Computed values

Task: estimate the derived from AMSET without the carriers' screening of phonons (r2SCAN's bands fitted to HSE06's, with spin-orbit coupling), and from the phonons' Boltzmann equation (r2SCAN) result for 6H-SiC in P63mc.
Answer: ZT_max (p-type, T = 900 K, κph scaled from 300 K) 0.020

Q: What does derived from AMSET without the carriers' screening of phonons (r2SCAN's bands fitted to HSE06's, with spin-orbit coupling), and from the phonons' Boltzmann equation (r2SCAN) give for Ba5 In4 S7 Te4 in No. 44?
A: The ZT_max (p-type, T = 900 K, κph scaled from 300 K) is 0.228.